Calculations on YVO<sub>4</sub> (I4<sub>1</sub>/amd, No. 141) ((100)-plane biaxial strain: +2%) with PET-OMat-S (machine-learned potential) yield an energy relative to the unstrained cell of 9.343 meV/atom and a mean in-plane stress, positive in tension of 5.235 GPa.
Calculations on cubic LaRh<sub>2</sub> (111) grown on monoclinic Ta<sub>2</sub>O<sub>5</sub> (100) with r²SCAN+rVV10 (remark: this method failed a lab check: work of separation) yield a work of separation of 1.59 J/m².
Calculations on the lead platinum oxide PbPtO2 (No. 49) with r²SCAN+rVV10 yield a net magnetic moment of 0.00 μB per atom.
Calculations on PdIn<sub>2</sub> (Fm-3m, No. 225) with r2SCAN yield a plasma frequency of 8.23 eV, a rms Fermi velocity of 12.4 ×10⁵ m/s and a resistivity times mean free path of 9.16 ×10⁻¹⁶ Ω m².
With r²SCANh, we obtain for RaTi<sub>2</sub>O<sub>5</sub> (Pnma, No. 62) a calculated band gap of 4.22 eV.
Calculations on Cr<sub>3</sub>B<sub>4</sub> (Immm, No. 71) with RPBE yield a net magnetic moment of 0.00 μB per atom.
With r2SCAN, we obtain for RbICl<sub>6</sub> (R-3m, No. 166) an onset of strong absorption (10 per μm) of 2.391 eV, a reflectance at 589 nm of 23.41 %, a refractive index at 589 nm of 2.875, an extinction coefficient at 589 nm of 0.001, a refractive index at 193 nm of 0.761 and an extinction coefficient at 193 nm of 0.004.
With HSE06, we obtain for a Ge<sub>Si</sub> center in glassy O<sub>66.67</sub>Si<sub>16.67</sub>Zr<sub>16.67</sub> (avg. over sites) (remark: this method missed its lab check; a learned potential made the glass; often inside a band) a vertical level above valence band (charge -1 to -2) of 5.40 eV and a vertical level below conduction band (charge -1 to -2) of 0.16 eV.
Calculations on a Ni<sub>Cu</sub> center in MgCu<sub>2</sub>In (P6<sub>3</sub>/mmc, No. 194) (1/12 substitution) with HSE06 yield a substitution energy of -0.13 eV.
With SevenNet-l3i5 (machine-learned potential), we obtain for Ti<sub>3</sub>Ir<sub>2</sub>PdGaAl<sub>2</sub> (Amm2, No. 38) a lowest optical phonon at the zone centre (negative if imaginary) of 65.79 cm⁻¹.
With r2SCAN, we obtain for Ti<sub>6</sub>Nb<sub>2</sub>Mo (P-3m1, No. 164) a mean Bader charge (Ti) of 0.68 e, a mean Bader charge (Nb) of -0.91 e and a mean Bader charge (Mo) of -2.30 e.
With r2SCAN, we obtain for ScNb<sub>2</sub>Ru<sub>3</sub> (P4/mmm, No. 123) a resistivity times mean free path along worst axis of 37.3 ×10⁻¹⁶ Ω m² and a spin polarisation of current of -11 %.
With r2SCAN, we obtain for Hf<sub>5</sub>Co<sub>4</sub>Pd (P4/mmm, No. 123) (remark: metallic, and in good metals electrons carry most of the heat) a bulk over shear modulus of 2.24, a longitudinal sound speed of 4.39 km/s, a transverse sound speed of 2.32 km/s, a mean sound speed of 2.60 km/s, a Debye temperature of 305 K and a minimum lattice thermal conductivity of 0.78 W/(m K).
With r²SCAN+rVV10 with HSE06 band edges, we obtain for a zinc-blende AlSb (100)/cubic Si (100) junction, fit 2 a valence offset (film less substrate) of -0.0328 eV and a conduction offset (film less substrate) of 0.406 eV.
With r2SCAN, we obtain for CuZr<sub>2</sub>MoN<sub>4</sub> (P321, No. 150) a net magnetic moment of 0.00 μB per atom.
With r2SCAN, we obtain for Na<sub>3</sub>VO<sub>3</sub>S (R3c, No. 161) (remark: without LO-TO splitting) a highest zone-center phonon frequency of 885 cm⁻¹.